Computed values

compound	space group	case	theory	out-of-plane strain normal to (10-10) [%]
YScAl2N4	R3m	-2.4% biaxial strain in the (10-10) plane	DFT-r2SCAN	1.762